{"formula": "Al2Pd8Hf", "sg": "Immm", "xc": "r2SCAN", "electron occupation of the 5d subshell per hafnium atom": 2.7, "band center ε_5d − EF of occupied Hf states [eV]": -3.25, "electron occupation of the 4d subshell per palladium atom": 9.3, "band center ε_4d − EF of occupied Pd states [eV]": -3.11, "electron occupation of the 3p subshell per aluminum atom": 2.0, "band center ε_3p − EF of occupied Al states [eV]": -3.61}
{"formula": "Ga2Ca3Ge2", "sg": "C2/m", "xc": "r2SCAN", "electron occupation of the 4p subshell per germanium atom": 3.5, "band center ε_4p − EF of occupied Ge states [eV]": -2.16}
{"formula": "Al3CuSc4", "sg": "P4/mmm", "xc": "r2SCAN", "electron occupation of the 3d subshell per scandium atom": 1.9, "band center ε_3d − EF of occupied Sc states [eV]": -1.77, "electron occupation of the 3d subshell per copper atom": 9.7, "band center ε_3d − EF of occupied Cu states [eV]": -3.33, "electron occupation of the 3p subshell per aluminum atom": 2.5, "band center ε_3p − EF of occupied Al states [eV]": -2.50}
{"formula": "Ni4BaAs2", "sg": "Cmmm", "xc": "r2SCAN", "electron occupation of the 5p subshell per barium atom": 6.0, "band center ε_5p − EF of occupied Ba states [eV]": -14.11, "electron occupation of the 3d subshell per nickel atom": 8.9, "band center ε_3d − EF of occupied Ni states [eV]": -2.01, "electron occupation of the 4s subshell per arsenic atom": 1.7, "band center ε_4s − EF of occupied As states [eV]": -11.67}